First-principles data

Formula  Symmetry  Case  Method  Remark  Result  measured
PdTi2Zn  I4/mmm  -  r2SCAN  -  Im ε_inter at ħω = 0.5 eV 67; Im ε_inter at ħω = 0.75 eV 46; Im ε_inter at ħω = 1 eV 24; Im ε_inter at ħω = 1.25 eV 20; Im ε_inter at ħω = 1.5 eV 17; Im ε_inter at ħω = 2 eV 14  -
Si2N2O glass  -  gallium incorporated on the silicon site (GaSi), site average  HSE06  this method failed its lab check in oxides; a learned potential made the glass; the carrier often lies away from the defect  charge-state transition level (0/-) referenced to the VBM 0.87 eV; charge-state transition level (0/-) under the CBM 3.81 eV; charge-state transition level (-/2-) referenced to the VBM 4.39 eV; charge-state transition level (-/2-) under the CBM 0.29 eV  -
Al5Rh2  Ibam  -  r2SCAN  -  mean atomic volume 14.8 A^3/atom  -
AuH3NaRb  P6_3/mmc  -  r2SCAN  -  E_f -0.23 eV atom⁻¹  -
CrMgO4Rh  Imma  -  r2SCAN+U  -  maximum atomic magnetic moment μ_max 2.45 Bohr magnetons; magnetisation μ_0M 0.00 T; energy by which FM order is favored over the best competing order -10 meV per magnetic atom  -
Zr2CoGa2  C2/m  -  r2SCAN  -  stiffness matrix element C46 8.3 GPa  -
sodium perchlorate (NaClO4)  Pnma  -  r2SCAN  -  E_hull 83 meV atom⁻¹; cohesive energy E_c 2.92 eV atom⁻¹; calculated density 2.67 g/cm3  NaClO4 (Cmcm): cohesive energy = 2.818 eV per atom; NaClO4 (orthorhombic, Cmcm): density = 2.52 g/cm³
Ru3Ta2V  Pmma  -  r2SCAN  -  number of 5d electrons per tantalum atom in filled states 3.8; centre of gravity of the occupied Ta 5d states with respect to the Fermi energy -3.18 eV; number of 3d electrons per vanadium atom in filled states 3.7; centre of gravity of the occupied V 3d states with respect to the Fermi energy -2.82 eV; number of 4d electrons per ruthenium atom in filled states 7.3; centre of gravity of the occupied Ru 4d states with respect to the Fermi energy -3.29 eV  -